KPdCl2F (P4/mmm, No. 123) by r2SCAN => electrons per atom (filled shells, F 2p) 5.7, band centre from the valence band top (filled shells, F 2p) -3.69 eV
La3ZrAs4 (Cmmm) by r2SCAN+rVV10 => electrons per atom (filled shells, La 5d) 2.0, electrons per atom (filled shells, La 4f) 0.2, band centre from the Fermi level (filled shells, La 4f) -1.94 eV, electrons per atom (filled shells, Zr 4d) 2.7, band centre from the Fermi level (filled shells, Zr 4d) -2.71 eV, electrons per atom (filled shells, As 4s) 1.5
CaTi2Pd9 (P4/mmm, No. 123) by r2SCAN => electrons per atom (filled shells, Ti 3d) 2.6, band centre from the Fermi level (filled shells, Ti 3d) -2.52 eV, electrons per atom (filled shells, Pd 4d) 9.4, band centre from the Fermi level (filled shells, Pd 4d) -2.84 eV
Ti4FeRh5 (P4/mmm, No. 123) by r2SCAN => electrons per atom (filled shells, Ti 3d) 2.7, band centre from the Fermi level (filled shells, Ti 3d) -2.85 eV, electrons per atom (filled shells, Fe 3d) 6.5, band centre from the Fermi level (filled shells, Fe 3d) -3.44 eV, electrons per atom (filled shells, Rh 4d) 8.3, band centre from the Fermi level (filled shells, Rh 4d) -3.47 eV